Simulation summary

With r²SCAN+rVV10, we obtain for RbPd2Te3 [R-3m] a cell volume (hexagonal axes) of 1097 Å³ and a number of formula units Z of 6.